Simulation summary

Crystal; Symmetry; Case; Functional; Energy of formation for net charge +1 with the electron chemical potential at the VBM [eV]; Energy of formation for net charge 0 with the electron chemical potential at the VBM [eV]; Energy of formation for net charge -1 with the electron chemical potential at the VBM [eV]; Energy of formation for net charge -2 with the electron chemical potential at the VBM [eV]
cristobalite-type GeO2; P41212; O vacancy (V(O)), at the defect's most favorable μ limit; r2SCAN with HSE06 band edges; -1.01; 0.66; 6.02; 11.95